Computed values

| crystal | symmetry | case | method | remark | result |
|---|---|---|---|---|---|
| C₈H₁₆CuF₆N₄O₄ | C2/c, No. 15 | - | r²SCAN+rVV10 | - | C 2p orbital occupancy per atom 2.2; mean energy of the filled carbon 2p states measured from the valence band edge -6.89 eV; O 2p orbital occupancy per atom 4.7; mean energy of the filled oxygen 2p states measured from the valence band edge -3.96 eV; F 2p orbital occupancy per atom 5.1; mean energy of the filled fluorine 2p states measured from the valence band edge -7.17 eV |
| Rh₃Li₅O₈ | R3̄m, No. 166 | - | r²SCAN | - | net magnetization 0.00 Bohr magnetons per atom |
| TiHfBa₂O₆ | P4mm, No. 99 | Ti vacancy | r²SCAN with HSE06 band edges | further charges may be stable | no-phonon line energy for electron trapping by the defect in charge state 0 2.44 eV; classical electron capture barrier ΔE_b (initial charge 0) 0.00 eV |
| tetragonal spinel magnesium manganite | - | - | HSE | - | theoretical band gap 3.14 eV |
| Ga₂Se₂S | Cc, No. 9 | - | r²SCAN+rVV10 | - | exothermicity of the O₂ uptake reaction 4.86 eV per molecule; gravimetric O₂ uptake in the first step 9.7 % |
| Al₂CuPdIr₂Ti₂ | P4̄m2, No. 115 | - | r²SCAN | - | ħω_p 3.67 eV; root-mean-square Fermi velocity 3.39 ×10⁵ m/s; ρλ 12.8 ×10⁻¹⁶ Ω m²; min. plasma freq. 3.53 eV; maximum plasma frequency 3.74 eV; best-axis ρλ 12.2 ×10⁻¹⁶ Ω m² |
| SnInSb₂ | R3̄m, No. 166 | - | HSE | - | formation energy 0.01 eV atom⁻¹ |
| Zn₃PdRh₂ | P4/mmm, No. 123 | +1% equibiaxial strain in (100) | PET-OMat-S (machine-learned potential) | - | lowest zone-centre optic mode frequency (negative when imaginary) 95.61 1/cm |
| CaLi₂P₂O₇ | R32, No. 155 | - | r²SCAN | - | energy separation ΔE to the next valence band 0.00 eV |
| RhMoTa₂ | Fm3̄m, No. 225 | - | r²SCAN | - | bulk elastic modulus 250 GPa |
| AgMg₂Ge₂ | P4/mbm, No. 127 | - | r²SCAN | - | reflectance dip wavelength 580 nm; dip reflectivity R_dip 47 % |
| SnAuYTe₃ | Cmcm, No. 63 | - | r²SCAN+rVV10 | - | V/N 28.7 Å3/atom |
| PuPtCd₂O₆ | C2/m, No. 12 | - | HSE | - | theoretical band gap 1.61 eV |
| RhSbTe4 | P2/m | - | HSE | - | theoretical E_g^SOC 0.00 eV |
| Ni₅V | Cmmm, No. 65 | - | WC | - | density of electronic states g(E) within roughly 0.2 eV on either side of the Fermi level 1.108 states/eV per atom |
| Pd(111)/1L SnS₂ contact | - | - | r²SCAN+rVV10 | - | W_ad (unrelaxed) 1.925 J m-2; vertical distance between the monolayer and the surface 2.001 Å; work function Φ of the contact 5.319 eV; ΔE_vac on adding the sheet -0.023 eV |
| ZnHOF | R3m, No. 160 | starting from the monoclinic Cm structure | GGA-PBEsol | - | lowest zone-centre optic mode frequency (negative when imaginary) 148.8 1/cm; orientationally averaged electronic relative permittivity ε_r,∞ 2.804; directionally averaged long-wavelength refractive index 1.675 |
| SnAl₅Sr₃Ba₂ | P6̄m2, No. 187 | - | r²SCAN | - | smallest aluminum–aluminum separation d_min 2.72 Å; NN Ba–Al separation 3.43 Å; NN Sr–Sn separation 3.43 Å; NN Sr–Al separation 3.44 Å |
| Au₄Mg₂CaBa | R3̄m, No. 166 | - | r²SCAN | - | ρ × λ (worst axis) 36.0 ×10⁻¹⁶ Ω m² |
| Y2MgPdO6 | P21/c | (112) surface | r²SCAN | - | surface energy 1.66 J m-2 |
| MoTiCa₂O₆ | P1̄, No. 2 | - | r²SCAN+U | without LO-TO splitting | top zone-centre optical mode 761 1/cm |
| Ga₃AgBa | I4mm, No. 107 | +2.4% equibiaxial strain in (001) | r²SCAN+D3(BJ) | - | average in-plane stress (σ_xx + σ_yy)/2 (tensile > 0) 1.685 GPa |
| ScGa4AlP6 | P3m1 | - | HSE | - | lowest zone-centre optic mode frequency (negative when imaginary) 29.97 1/cm |
| AlIn₂P₃ | Cc, No. 9 | - | r²SCAN | - | V/N 23.8 Å3/atom |
| CuPt₂Nb | Pmmn, No. 59 | - | r²SCAN | - | real part of the dielectric constant at a wavelength of 633 nm 10; imaginary permittivity ε″ at 633 nm 28 |
| lithium orthovanadate | I4̄2m, No. 121 | - | GGA-PBEsol | - | lowest zone-centre optic mode frequency (negative when imaginary) 234.8 1/cm; orientationally averaged electronic relative permittivity ε_r,∞ 3.254; directionally averaged long-wavelength refractive index 1.804; optical birefringence (extraordinary minus ordinary) -0.003 |
| ZrKCsF₆ | P312, No. 149 | - | HSE06+BSE | - | binding energy E_bind of the lowest momentum-direct exciton 3.856 eV; energy of the first bright exciton 6.037 eV; RI at 589 nm (incl. excitons) 1.492 |
| Ti4Ta5Zn4Sn6Ge2 | P4/mbm | - | r²SCAN | the magnetic order is undecided | net magnetization 0.03 Bohr magnetons per atom |
| Cd₂Sn₄SeTe₅ | P3m1, No. 156 | - | GGA-PBEsol | - | lowest zone-centre optic mode frequency (negative when imaginary) 21.26 1/cm |
| SrZnF4 | I4/mcm | - | r²SCAN | - | NN Zn–F separation 1.95 Å; NN Sr–F separation 2.48 Å |
| brannerite-type cadmium metavanadate | - | electrons | HSE06+SOC | - | thermoelectric power at 600 K and a carrier density of 1e+18 cm⁻³ -811 μV/K; thermoelectric power at 600 K and a carrier density of 1e+19 cm⁻³ -613 μV/K; thermoelectric power at 600 K and a carrier density of 1e+20 cm⁻³ -415 μV/K; thermoelectric power at 600 K and a carrier density of 1e+21 cm⁻³ -222 μV/K |
| HfSiC₂ | P6₃mc, No. 186 | - | PET-OMAD-S (machine-learned potential) | - | bulk elastic modulus 168 GPa |